Simulation summary

Q: What does r2SCAN give for SrPt₄Ge₄ (I4/m, No. 87)?
A: The cell volume (18 atoms) is 355.0 Å³ and the volume per atom is 19.72 Å³.

Task: estimate the PBEsol result for Sc5P4As (Immm).
Answer: cell volume 368.5 Å³, number of formula units Z 2 and volume per atom 18.42 Å³

Task: estimate the r2SCAN result for NiZnAl (Imma).
Answer: cell volume (12 atoms) 176.6 Å³ and volume per atom 14.72 Å³

Q: What does SCAN give for Ba₂AgSb (R3m, No. 160)?
A: The cell volume (hexagonal axes) is 526.5 Å³, the number of atoms in the cell is 12 and the volume per atom is 43.88 Å³.

Task: estimate the MACE-MPA-0 (machine-learned potential) result for Ca₆Se₃S₂ (C2/m, No. 12).
Answer: cell volume 598.7 Å³ and number of formula units Z 2

Task: estimate the r2SCAN+D3 result for calcite-type FeBO₃ (remark: D3 may have made this false).
Answer: cell volume (hexagonal axes) 274.2 Å³ and number of formula units Z 6

Q: What does PBEsol give for CdCoF₄ (Cmmm, No. 65)?
A: The cell volume (Z = 2) is 159.6 Å³ and the volume per atom is 13.30 Å³.

Task: estimate the EAM (force field) result for Ta₄Au (Fmmm, No. 69) (remark: doubtful: it relaxed to a cell whose proportions differ from the given one's by over 8%).
Answer: cell volume (20 atoms) 363.8 Å³

Task: estimate the r2SCAN+U result for Mn2Fe2OsF15 (P21/c).
Answer: cell volume 1091 Å³, number of formula units Z 4 and volume per atom 13.64 Å³

Q: What does HSE06 give for LuTiNO₂ (I2₁2₁2₁, No. 24)?
A: The cell volume (20 atoms) is 224.8 Å³.

Q: What does CHGNet 0.3.0 (machine-learned potential) give for HfSnO2 (P321) (remark: doubtful: it relaxed to a cell whose proportions differ from the given one's by over 8%)?
A: The cell volume is 251.0 Å³ and the number of atoms in the cell is 12.

Task: estimate the SevenNet-0 (machine-learned potential) result for Cs₂TlAs (Amm2, No. 38) (remark: doubtful: it relaxed to a cell whose proportions differ from the given one's by over 8%).
Answer: cell volume 361.6 Å³ and number of formula units Z 2